Task: estimate the r2SCAN with HSE06 band edges result for Br on the Te site in cubic IrSbTe in P2₁3, #198 (optimal growth conditions for forming the defect) (remark: further charges may be stable).
Answer: formation energy with Fermi level in mid gap 1.24 eV

Q: What does r2SCAN+rVV10 give for monoclinic Hf₃NdS₆ in C2/m, #12?
A: The width of the clear window above the lowest plasmon is 0.00 eV, the width of the hyperbolic range of photon energy is 0.78 eV, the chroma C* is 16, the lightness L* is 48, the redness a* is 13 and the yellowness b* is -10.

Q: What does DFT (r2SCAN) give for Li3Y2TiS6 in C2/m?
A: The electron effective mass is 1.00 m_e.

Task: estimate the SevenNet-0 (machine-learned potential) result for Zn2WMoN4 in P-6m2.
Answer: volume 9.7 Å³/atom

Q: What does DFT (r2SCAN) give for monoclinic AgCa₂Pd₂ in C2/c, #15?
A: The resistivity times mean free path along worst axis is 26.4 ×10⁻¹⁶ Ω m².

Q: What does RS-DDH give for a neutral S-site vacancy (site 2 of 3) in trigonal S₃Se₃Te₂Zn₈ in P3m1, #156 (48-site supercell)?
A: The theoretical widest gap near the Fermi level is 1.314 eV and the theoretical gap between filled and empty levels is 1.314 eV.

Task: estimate the r2SCAN+rVV10 result for La₂O₃-doped SiO₂ glass (4.7 mol% La₂O₃) (remark: a learned potential made the glass; the cells have voids; this method failed its lab check; its conductivities tend to be low).
Answer: Allen-Feldman thermal conductivity (100 K) 0.440 W/(m K), Allen-Feldman thermal conductivity (150 K) 0.607 W/(m K), Allen-Feldman thermal conductivity (200 K) 0.725 W/(m K), Allen-Feldman thermal conductivity (250 K) 0.811 W/(m K), Allen-Feldman thermal conductivity (400 K) 0.966 W/(m K) and Allen-Feldman thermal conductivity (500 K) 1.02 W/(m K)

Q: What does DFT (r2SCAN) give for orthorhombic NiO₄Zn₂ in Imma, #74?
A: The longest distance from Ni to its first shell of neighbours is 1.922 Å.

Task: estimate the DFT (r2SCAN) result for monoclinic BBaNaO₃ in C2/m, #12.
Answer: electrons per atom (filled shells, Ba 5p) 5.9, band centre from the valence band top (filled shells, Ba 5p) -10.61 eV, electrons per atom (filled shells, B 2p) 1.1, band centre from the valence band top (filled shells, B 2p) -3.81 eV, electrons per atom (filled shells, O 2p) 5.1 and band centre from the valence band top (filled shells, O 2p) -2.17 eV

Q: What does DFT (r2SCAN) give for Cs2AgZnF6 in I4/mmm?
A: The nearest neighbours (Zn–F) is 2.00 Å, the nearest neighbours (Ag–F) is 2.10 Å and the nearest neighbours (Cs–F) is 3.06 Å.

Q: What does DFT (r2SCAN) give for orthorhombic Ca₃MoN₃ in Cmcm, #63?
A: The rms displacement at 298 K (Ca, a) is 0.080 Å, the rms displacement at 298 K (Ca, b) is 0.084 Å, the rms displacement at 298 K (Ca, c) is 0.079 Å, the rms displacement at 298 K (Mo, a) is 0.064 Å, the rms displacement at 298 K (Mo, b) is 0.064 Å and the rms displacement at 298 K (Mo, c) is 0.066 Å.

Q: What does PET-MAD-S 1.6 (machine-learned potential) give for trigonal CNTa₂Ti₂ in P3̄m1, #164 (remark: without LO-TO splitting)?
A: The highest zone-center phonon is 629 cm-1.

Task: estimate the r2SCAN+U result for tetragonal O₄TaV in I4₁md, #109 (300 K).
Answer: frequency below which heat is carried in 100 nm grains (50%) 87 cm-1 and frequency below which heat is carried in 100 nm grains (90%) 277 cm-1

Q: What does DFT (r2SCAN) give for Sn13O10F6 in C2/c?
A: The electrons per atom (filled shells, Sn 5s) is 1.6, the band centre from the valence band top (filled shells, Sn 5s) is -4.32 eV, the electrons per atom (filled shells, Sn 5p) is 1.2, the band centre from the valence band top (filled shells, Sn 5p) is -3.01 eV, the electrons per atom (filled shells, O 2p) is 5.0 and the band centre from the valence band top (filled shells, O 2p) is -4.01 eV.

Task: estimate the DFT (r2SCAN) result for orthorhombic Hf₂SiZr in Cmcm, #63.
Answer: bulk modulus 126 GPa

Task: estimate the DFT (r2SCAN) result for TiNi on Si(001).
Answer: interface energy -0.21 J/m²

Q: What does DFT-PBEsol give for monoclinic Al₃GaP₂Sb₂ in Pm, #6 (remark: doubtful)?
A: The mean electronic relative permittivity is 11.20 and the long-wavelength refractive index (mean over directions) is 3.347.

Task: estimate the hybrid DFT (HSE06) result for triclinic MgMnO₁₂V₅ in P1, #1.
Answer: sizes of the largest moments within atomic spheres (Mn) 4.13 μB and sizes of the largest moments within atomic spheres (V) 1.44 μB

Task: estimate the DFT (r2SCAN) result for Ho3Mn3Ga2Si in P-62m (remark: metallic, and in good metals electrons carry most of the heat).
Answer: bulk over shear modulus 1.40, longitudinal sound speed 4.44 km/s, transverse sound speed 2.69 km/s, mean sound speed 2.97 km/s, Debye temperature 327 K and minimum lattice thermal conductivity 0.75 W/(m K)

Task: estimate the DFT (r2SCAN) result for the (0001) surface of trigonal Fe₂Ga₃ in P3̄m1, #164 (top layer Ga, then Fe).
Answer: surface energy 1.53 J/m2

Task: estimate the r2SCAN+rVV10 result for Sr2ZnSbN in P21/m (at 300 K).
Answer: lattice thermal conductivity within one 100 nm grain (a) 2.0 W/(m K), lattice thermal conductivity within one 100 nm grain (b) 3.2 W/(m K) and lattice thermal conductivity within one 100 nm grain (c) 1.4 W/(m K)

Q: What does DFT (r2SCAN) give for the (101) surface of tetragonal Cu₄La₃O₂P₄ in I4/mmm, #139 (top layer P, then Cu and La)?
A: The surface energy is 1.06 J/m2.

Q: What does DFT (r2SCAN) give for orthorhombic MoPd₂Si₃ in Pmc2₁, #26?
A: The absorption of a small sphere in water (400 to 700 nm) is 9.9 μm²/μm³ and the absorption of a small sphere in water (700 to 1350 nm) is 5.0 μm²/μm³.

Q: What does hybrid DFT (HSE06) give for rhombohedral CsPd₂S₃ in R3̄m, #166?
A: The theoretical band gap is 1.80 eV.

Q: What does MACE-MPA-0 (machine-learned potential) give for cubic Li₇Pt in Fm3̄m, #225?
A: The formation energy is -0.17 eV/atom.

Q: What does DFT (r2SCAN) give for monoclinic As₂AuGe in C2/m, #12?
A: The lattice constant a is 11.30 Å, the lattice constant b is 3.662 Å, the lattice constant c is 4.146 Å, the density is 8.624 g/cm³, the mean distance to the nearest neighbour is 2.558 Å and the β of the conventional cell is 109.8 °.

Task: estimate the hybrid DFT (HSE06) result for Cs2K2Mg4SbAs3 in I4mm (-1.5% biaxial strain in the (001) plane).
Answer: strain normal to the (001) plane 1.696 %

Task: estimate the mTASK result for trigonal AlIn₃P₂Sb₂ in P3m1, #156.
Answer: median energy of the optical transitions 4.602 eV

Q: What does hybrid DFT (HSE06) give for KLiPdF6 in P312 (remark: doubtful)?
A: The hole mass (harmonic mean over directions) is 6.886 m_e.

Q: What does r2SCAN+rVV10 give for rhombohedral Cl₆KPb₂Tl in R3, #146?
A: The distance to the next valence band is 0.50 eV.

Q: What does DFT (r2SCAN) give for V4RuGa in P4/mmm?
A: The theoretical band gap is 0.00 eV.

Task: estimate the r2SCAN+rVV10 result for orthorhombic AlCl₈Re in Cmcm, #63.
Answer: other spins edge below the valence band top 1.25 eV and other spins edge above the conduction band bottom 0.60 eV